Simulation summary

Compound; Space group; Functional; Result
Li3GdSb2; P-3m1, trigonal; r2SCAN; "mean phonon frequency 200 cm-1; Debye temperature of the mean phonon frequency 383 K; widest phonon gap 53 cm-1; zero point energy 37.2 meV/atom; isochoric specific heat at 298 K 0.322 J/(g K)"
cadmium telluromolybdate (CdMoTeO6); P-421m, tetragonal; r2SCAN+rVV10; "mean phonon frequency (Cd) 128 cm-1; mean phonon frequency (Mo) 281 cm-1; mean phonon frequency (Te) 175 cm-1; mean phonon frequency (O) 426 cm-1"
ordered Cu3Ta0.5Nb0.5S4; P-4m2, tetragonal; r2SCAN; "mean phonon frequency (Cu) 127 cm-1; mean phonon frequency (Ta) 165 cm-1; mean phonon frequency (Nb) 241 cm-1; mean phonon frequency (S) 271 cm-1"
CrTiSbO6; P42nm; r2SCAN+U; "mean phonon frequency (Cr) 315 cm-1; mean phonon frequency (Ti) 304 cm-1; mean phonon frequency (Sb) 237 cm-1; mean phonon frequency (O) 477 cm-1"
YScS3; Pnma, orthorhombic; r2SCAN; "mean phonon frequency (Y) 129 cm-1; mean phonon frequency (Sc) 220 cm-1; mean phonon frequency (S) 233 cm-1"
Ni2HfSnO6; R3, rhombohedral; r2SCAN+U; "mean phonon frequency (Ni) 222 cm-1; mean phonon frequency (Hf) 156 cm-1; mean phonon frequency (Sn) 214 cm-1; mean phonon frequency (O) 453 cm-1"
Ba3SeF3; R-3, rhombohedral; r2SCAN+rVV10; "mean phonon frequency (Ba) 93 cm-1; mean phonon frequency (Se) 118 cm-1; mean phonon frequency (F) 193 cm-1"
Zr4N; Cmce, orthorhombic; r2SCAN; "mean phonon frequency (Zr) 163 cm-1; mean phonon frequency (N) 480 cm-1"